Crystal & Space group & Case & Method & Remark & Result \\
\hline
rhombohedral ScSe3Y & R3, no. 146 & 600 K & r²SCAN+rVV10 & - & median free path (heat carriers) 26 nm; median speed (heat carriers) 2.4 km/s; median lifetime (heat carriers) 9.3 ps \\
cubic F12KPd3Rb4 & Im-3m, no. 229 & - & r2SCAN & - & nearest neighbours (Pd–F) 1.99 Å; nearest neighbours (K–F) 2.39 Å; nearest neighbours (Rb–F) 3.09 Å \\
B in place of Si at the interface of NiSi2(001) on Si(001) & - & 1.69×10¹⁴ per cm² & r2SCAN & a nearly equal site gives another shift; an idealized interface; this method failed its lab check & energy relative to the main interface site (in place of Si, in the interior of Si) 0.62 eV; energy relative to the main interface site (in place of Si, in the seventh atomic layer of Si) 0.44 eV; energy relative to the main interface site (in place of Si, in the third atomic layer of Si) 0.07 eV; energy relative to the main interface site (in place of Si, in the second atomic layer of Si) 0.00 eV; energy relative to the main interface site (in place of Si, in the first atomic layer of Si) 0.28 eV; energy relative to the main interface site (in place of Si, in the interior of NiSi2) 1.03 eV \\
triclinic Ge7Si25 & P1, no. 1 & germanium-site tin (Sn_{Ge}), under growth conditions most conducive to the defect, on the 1a site at (1.0, 0.99, 0.25) & r²SCAN with HSE06 band edges & - & formation energy with Fermi level at valence band top (charge 0) 0.53 eV \\
cubic RhS2 (rhodium disulfide) & Pa-3, no. 205 & - & r2SCAN & - & elastic constant (C11) 191 GPa; elastic constant (C12) 106 GPa; elastic constant (C44) 51.4 GPa \\
TlSe-type thallium indium disulfide & - & - & r²SCAN+rVV10 & - & field gradient Vzz (S) -7.92 ×10²¹ V/m²; field gradient's asymmetry (S) 0.65; quadrupole coupling size (S) 13.3 MHz; highest NQR line (S) 7.10 MHz \\
Zr5C3N2 & R-3m & (10-11) surface, ending in half a plane of Zr over N, Zr and C & r2SCAN & - & tensile surface stress averaged over directions -0.8 N/m \\
triclinic Cu2O6PbSr3 & P-1, no. 2 & P-1 ordering, 44% unlike pairs & PBEsol & - & volume 14.3 Å³/atom \\
cubic K6MgNa14Tl18 & Pm-3, no. 200 & - & HSE06 & - & calculated least direct gap 0.39 eV; calculated band gap with spin-orbit coupling 0.00 eV \\
rhombohedral B6Sb & R-3m, no. 166 & - & PET-OMAD-S (machine-learned potential) & - & shear modulus (Hill average) 124.9 GPa; Young's modulus (Hill average) 296.0 GPa; elastic constant C11 359.9 GPa; elastic constant C12 120.9 GPa; elastic constant C13 39.95 GPa; elastic constant C33 306.4 GPa \\
Pn-3m Cu2O(110) on I4/m XeIF7(112) & - & - & r²SCAN+rVV10 with HSE06 band edges & - & valence offset (film less substrate) 2.52 eV; conduction offset (film less substrate) -0.22 eV \\
monoclinic Ba6Te5 & C2/m, no. 12 & - & r²SCAN+rVV10 & - & electrons outside the atoms per formula unit 0.42 \\
tetragonal Co3Cu2Ni & P4mm, no. 99 & (001)-plane biaxial strain: +1% & EAM (force field) & - & volume 11.4 Å³/atom \\
HfSe2 & R-3m & - & PET-OMAD-S+D3(BJ) (machine-learned potential) & - & volume 23.1 Å³/atom \\
Ni6AlSi & P-6m2 & - & r2SCAN & - & energy of formation -0.40 eV/atom \\
monoclinic Cl8In2PaPb & P2/m, no. 10 & - & r²SCAN+rVV10 & - & energy above hull 68 meV/atom; cohesive energy 3.74 eV/atom; density 4.17 g/cm³; formation energy with spin-orbit coupling -1.560 eV/atom \\